Crystal  Space group  System  Functional  Remark  Result
Sc4SnS2  Cmcm  -  DFT-r2SCAN  -  maximum ρλ over the transport axes 35.5 ×10⁻¹⁶ Ω m²
orthorhombic AuPt2Ba3  Cmmm, No. 65  -  DFT-r2SCAN  -  first-neighbor distance r(Ba–Pt) 3.28 Å; first-neighbor distance r(Ba–Au) 3.36 Å
BaPd2SnP  P4/nmm  -  DFT-r2SCAN  -  CIE 1976 lightness 79; CIELAB red-green coordinate a* -1; colour coordinate b* 39; chroma C* 39
monoclinic C4H10O6Zn  C2/c, No. 15  -  r²SCAN+rVV10  -  electron effective mass m* 5.20 m₀
rhombohedral PuLa3Cs4O8  R-3m, No. 166  -  DFT-r2SCAN  -  electron effective mass m* 0.55 m₀
α-KHF2  I4/mcm  Ca on K's site  r²SCAN with HSE06 band edges  further charges may be stable  emission linewidth at 300 K for hole capture by the 0 charge state 1.04 eV
orthorhombic NiSc2As  Amm2, No. 38  -  DFT-r2SCAN  -  K0 110 GPa
orthorhombic ZnAuBa2  Amm2, No. 38  -  DFT-r2SCAN  -  average Bader charge of Ba 1.07 e; average Bader charge of Au -1.45 e; average Bader charge of Zn -0.70 e
monoclinic Mg2Si5N8  Cc, No. 9  p-type transport  r²SCAN with spin–orbit coupling  -  S at carrier concentration 1e+18 cm⁻³ and T = 600 K 753 μV K⁻¹; S at carrier concentration 1e+19 cm⁻³ and T = 600 K 555 μV K⁻¹; S at carrier concentration 1e+20 cm⁻³ and T = 600 K 356 μV K⁻¹; S at carrier concentration 1e+21 cm⁻³ and T = 600 K 160 μV K⁻¹
monoclinic NpTl2RbBr6  P21/c, No. 14  -  r²SCAN+U  -  E_hull 30 meV atom⁻¹; ρ_calc 5.17 g cm⁻³
tetragonal PtPd2Sb  P4/mmm, No. 123  -  DFT-r2SCAN  -  abs(CQ) for Sb 24.1 MHz; highest Sb NQR frequency 7.24 MHz
triclinic KNi3AlSi3O12H2  P1, No. 1  -  r²SCAN+U  -  main component Vzz of the EFG tensor at K 0.95 ×10²¹ V/m²; potassium electric field gradient (EFG) asymmetry parameter 0.05; abs(CQ) for K 1.38 MHz; highest K NQR frequency 0.693 MHz; main component Vzz of the EFG tensor at Al -0.43 ×10²¹ V/m²; aluminum electric field gradient (EFG) asymmetry parameter 0.03
Ba2Ni2Sn2N  C2/m  -  DFT-r2SCAN  -  abs(CQ) for N 0.822 MHz; highest N NQR frequency 0.694 MHz
Y2CuAuAl6  P4mm  -  DFT-r2SCAN  -  average Bader charge of Y 1.64 e; average Bader charge of Cu -2.60 e; average Bader charge of Au -3.27 e; average Bader charge of Al 0.43 e
tetragonal Ir2BaP2  I4/mmm, No. 139  -  DFT-r2SCAN  without LO-TO splitting  highest-frequency Γ mode without LO–TO splitting 433 cm⁻¹
Sr2YGeS5  Cmc21  -  DFT-r2SCAN  -  Y 4d PDOS per atom integrated over occupied states 1.7; Ge 4s PDOS per atom integrated over occupied states 1.5; centroid of the occupied Ge 4s PDOS (EF = 0) -9.50 eV; Ge 4p PDOS per atom integrated over occupied states 2.1; S 3p PDOS per atom integrated over occupied states 4.9; centroid of the occupied S 3p PDOS (EF = 0) -3.80 eV